First-principles data

r²SCAN with HSE06 band edges predicts that an interstitial hydrogen atom (H_{i}) in CaLu2O4 (Pnma) (defect formation energy minimized over growth conditions) (remark: further charges may be stable) has a formation energy with the Fermi level at midgap of 0.99 eV.

r²SCAN with HSE06 band edges predicts that a vanadium atom occupying a silver lattice site in Rb2Ag4S3 (C2/m) (Wyckoff position 4i (0.48, 0, 0.87), at the chemical potential limit that most favours the defect) (remark: further charges may be stable) has a formation energy with the Fermi level at midgap of 2.06 eV.

r²SCAN+rVV10 with HSE06 band edges gives a selenium antisite on the zinc site (SeZn) in MgZnSe2 (Cm) (2a site (0.75, 0, 0.25), most favorable growth conditions for the defect) (remark: further charges may be stable) a formation energy with the Fermi level at midgap of 1.89 eV.

r²SCAN with HSE06 band edges predicts that a vacant phosphorus site (VP) in B6P (R-3m) (defect formation energy minimized over growth conditions) has a formation energy with the Fermi level at midgap of 4.01 eV.

r²SCAN+rVV10 with HSE06 band edges predicts that a tin atom occupying an antimony lattice site (SnSb) in CsSbPo2 (P21/c) (defect formation energy minimized over growth conditions) (remark: further charges may be stable) has a formation energy with the Fermi level at midgap of 0.49 eV.

r²SCAN with HSE06 band edges predicts that a barium atom occupying a potassium lattice site (BaK) in K2UO4 (I4/mmm) (defect formation energy minimized over growth conditions) (remark: further charges may be stable) has a formation energy with the Fermi level at midgap of -0.67 eV.

r²SCAN with HSE06 band edges gives a carbon atom occupying an oxygen lattice site (CO) in CaCl2-type PtO2 (host decomposition products as atomic reservoirs) (remark: further charges may be stable) a formation energy with the Fermi level at midgap of 4.27 eV.

r²SCAN with HSE06 band edges gives an arsenic atom occupying a silicon lattice site (AsSi) in Ir3Si5 (P21/c) (4e site at (0.45, 0.22, 0.31), most favorable growth conditions for the defect) a formation energy with the Fermi level at midgap of 0.85 eV.

r²SCAN+rVV10 with HSE06 band edges predicts that a zinc antisite on the yttrium site (ZnY) in spinel Y2ZnSe4 (defect formation energy minimized over growth conditions) has a formation energy with the Fermi level at midgap of 1.59 eV.

r²SCAN with HSE06 band edges predicts that Li on Sr's site in Sr3Sc2O6 (I4/mmm) (site 4e at 0 0 0.18, in the growth that favours it most) (remark: further charges may be stable) has a formation energy with the Fermi level at midgap of 0.55 eV.

r²SCAN+rVV10 with HSE06 band edges gives a fluorine atom occupying a tellurium lattice site (FTe) in Cd2TeSe (I-42d) (defect formation energy minimized over growth conditions) a formation energy with the Fermi level at midgap of 1.06 eV.

r²SCAN+rVV10 with HSE06 band edges gives an oxygen atom occupying a sulfur lattice site (OS) in 1T-ZrS2 (P-3m1) (defect formation energy minimized over growth conditions) a formation energy with the Fermi level at midgap of 0.71 eV.

r²SCAN with HSE06 band edges predicts that an interstitial hydrogen atom (H_{i}) in CaP (P-62m) (defect formation energy minimized over growth conditions) (remark: further charges may be stable) has a formation energy with the Fermi level at midgap of 0.73 eV.

r²SCAN+rVV10 with HSE06 band edges predicts that a sulfur antisite on the cadmium site (SCd) in HgCd2S3 (Cc) (4a site (0.0, 0.25, 0.5), most favorable growth conditions for the defect) (remark: further charges may be stable) has a formation energy with the Fermi level at midgap of 1.93 eV.

r²SCAN+rVV10 with HSE06 band edges gives an oxygen atom occupying an antimony lattice site (OSb) in GaAlSb2 (R3m) (3a site (0, 0, 0.12), most favorable growth conditions for the defect) (remark: further charges may be stable) a formation energy with the Fermi level at midgap of 3.25 eV.

r²SCAN with HSE06 band edges gives an oxygen atom occupying a fluorine lattice site (OF) in rutile ZnF2 (P42/mnm) (defect formation energy minimized over growth conditions) (remark: further charges may be stable) a formation energy with the Fermi level at midgap of 1.64 eV.

r²SCAN+rVV10 with HSE06 band edges predicts that F on Te's site in ZnBeTe2 (Pmn21) (site 2a at 0 0.39 0.27, in the growth that favours it most) has a formation energy with the Fermi level at midgap of 2.82 eV.

r²SCAN with HSE06 band edges predicts that a phosphorus interstitial (P_{i}) in chalcopyrite BeGeP2 (defect formation energy minimized over growth conditions) has a formation energy with the Fermi level at midgap of 3.81 eV.

r²SCAN with HSE06 band edges gives a sulfur atom occupying a nitrogen lattice site (SN) in BeCN2 (I-42d) (host decomposition products as atomic reservoirs) a formation energy with the Fermi level at midgap of 3.36 eV.

r²SCAN with HSE06 band edges predicts that a nitrogen atom occupying an oxygen lattice site (NO) in Sr2Bi2O2S3 (C2/m) (defect formation energy minimized over growth conditions) has a formation energy with the Fermi level at midgap of 3.22 eV.

r²SCAN with HSE06 band edges predicts that Li on Zn's site in Zn2Si2As3P (C2) (in the growth that favours it most) has a formation energy with the Fermi level at midgap of 0.19 eV.

r²SCAN with HSE06 band edges gives F on S's site in SrB2S4 (P21/c) (site 4e at 0.27 0.01 0.86, in the growth that favours it most) a formation energy with the Fermi level at midgap of 1.45 eV.

r²SCAN with HSE06 band edges predicts that a nitrogen atom occupying a sulfur lattice site (NS) in BaAl4S7 (Pmn21) (Wyckoff site 4b, x = 0.25, y = 0.17, z = 0.03, growth conditions minimizing the defect formation energy) (remark: further charges may be stable) has a formation energy with the Fermi level at midgap of 0.84 eV.

r²SCAN with HSE06 band edges gives a lithium atom occupying a beryllium lattice site (LiBe) in BeSnAsP (I212121) (defect formation energy minimized over growth conditions) a formation energy with the Fermi level at midgap of 0.73 eV.

r²SCAN with HSE06 band edges predicts that a lithium atom occupying a calcium lattice site (LiCa) in two-layer pseudowollastonite (CaSiO3) (8f position, fractional coordinates 0.09, 0.24, 0.5, synthesis conditions most favouring the defect) (remark: further charges may be stable) has a formation energy with the Fermi level at midgap of 0.59 eV.

r²SCAN+rVV10 with HSE06 band edges gives Hf on Ac's site in Cs2Ac2ZrSe6 (C2/m) (in the growth that favours it most) (remark: further charges may be stable) a formation energy with the Fermi level at midgap of -0.26 eV.

r²SCAN+rVV10 with HSE06 band edges predicts that a vacant magnesium site (VMg) in MgCd3Te4 (Amm2) (defect formation energy minimized over growth conditions) (remark: further charges may be stable) has a formation energy with the Fermi level at midgap of 1.26 eV.

r²SCAN+rVV10 with HSE06 band edges gives a vacant antimony site (VSb) in GeSb2Se4 (R-3m) (defect formation energy minimized over growth conditions) (remark: Its formation energy is below zero at every Fermi level, so either the crystal takes up this defect in bulk, or a competing phase that would limit it isn't listed) a formation energy with the Fermi level at midgap of -0.92 eV.

r²SCAN+rVV10 with HSE06 band edges gives O on As's site in Ga4Sb3As (P-43m) (in the growth that favours it most) a formation energy with the Fermi level at midgap of 3.06 eV.

r²SCAN with HSE06 band edges predicts that an interstitial hydrogen atom (H_{i}) in SrCu2O2 (I41/amd) (defect formation energy minimized over growth conditions) has a formation energy with the Fermi level at midgap of 2.05 eV.

r²SCAN+rVV10 with HSE06 band edges predicts that a fluorine atom occupying a selenium lattice site (FSe) in SiSe2 (P21/c) (4e site at (0.28, 0.03, 0.62), most favorable growth conditions for the defect) has a formation energy with the Fermi level at midgap of 1.51 eV.

r²SCAN with HSE06 band edges predicts that Mg on Bi's site in KBi4F13 (I-4) (in the growth that favours it most) (remark: further charges may be stable) has a formation energy with the Fermi level at midgap of -0.39 eV.